First-principles data

We ran r2SCAN meta-GGA on SrZnPtO4 (No. 10) and found that its mean bond length at the Zn site for 6-fold coordination is 2.142 Å and its mean bond length at the Sr site for 6-fold coordination is 2.500 Å.